When hexagonal Sc$_{3}$P$_{2}$Te (P6$_{3}$/mmc) is calculated with r²SCAN, the closest Sc–P contact distance is 2.61 Å and the closest Sc–Te contact distance is 2.97 Å. We ran r2SCAN+U shifted to the HSE06 gap on triclinic MgMn$_{6}$(PO$_{4}$)$_{6}$ (P1) and found that its 589 nm refractive index for polarization 20° off the c-axis is 1.30, its refractive index n at 40° from [100] (λ = 589 nm) is 1.78 and its n(589 nm) at 27° from the b axis is 2.11. We ran r2SCAN+rVV10 on glassy Si$_{0.282}$B$_{0.718}$:H (15 at.% H, 1.886 g/cm3) (remark: a learned potential made the glass) and found that its E is 117.262 GPa, its mean coordination number is 5.362, its average bond length d$_{avg}$ is 1.907 Å, its formation energy per atom is 0.199 eV/atom and its pressure (−Tr(σ)/3) is -1.673 GPa. When rhombohedral BiAlO3 (R3c) is calculated with r2SCAN shifted to the HSE06 gap, the energy at which direct absorption first reaches 1 per micrometre is 4.14 eV, the calculated optical absorption onset relative to E$_{g}$ is 0.00 eV, the energy at which direct absorption first reaches 10 per micrometre is 4.56 eV, the direct optical absorption coefficient α at λ = 589 nm is 0.00 per μm and the ideal solar conversion efficiency of a 0.5 micron thick PV cell without phonon-assisted absorption is 0.0 %.